Computed values

[HSE06] AsTeSe2 in P1: complexity factor of the holes in HSE06 = 1.5, hole mass in HSE06, in the lightest direction = 0.48 mₑ, hole mass in HSE06, in the heaviest direction = 0.79 mₑ, least vertical distance from the holes' band to the next, near its edge, in HSE06 = 0.61 eV, assured complexity factor of the holes in HSE06 = 1.5, assured density-of-states mass of the holes in HSE06 = 0.81 mₑ
[HSE06] BiGa2Te4 in P4/nnc: complexity factor of the holes in HSE06 = 2.4, hole mass in HSE06, in the lightest direction = 0.47 mₑ, hole mass in HSE06, in the heaviest direction = 2.36 mₑ, least vertical distance from the holes' band to the next, near its edge, in HSE06 = 0.00 eV, assured complexity factor of the holes in HSE06 = 2.4, assured density-of-states mass of the holes in HSE06 = 1.14 mₑ